Computed values

Within r²SCAN, Ba7Sr2 (space group P-31m) is found to have a states at the Fermi level per eV per atom of its element (Ba 5d) of 1.69 and a states at the Fermi level per eV per atom of its element (Sr 4d) of 0.78.
Within r²SCAN, Sc4AgInAl2 (space group R-3m) is found to have a states at the Fermi level per eV per atom of its element (Sc 3d) of 1.15, a states at the Fermi level per eV per atom of its element (Ag 4d) of 0.20, a states at the Fermi level per eV per atom of its element (In 5s) of 0.009, a states at the Fermi level per eV per atom of its element (In 5p) of 0.29 and a states at the Fermi level per eV per atom of its element (Al 3p) of 0.22.
Within r²SCAN, LaRh2SnGe (space group P4/nmm) is found to have a states at the Fermi level per eV per atom of its element (Ge 4p) of 0.36.
VNi2Ir8 (space group C2/m) was studied in r²SCAN, where its states at the Fermi level per eV per atom of its element (V 3d) equals 0.78, its states at the Fermi level per eV per atom of its element (Ni 3d) equals 1.20 and its states at the Fermi level per eV per atom of its element (Ir 5d) equals 0.77.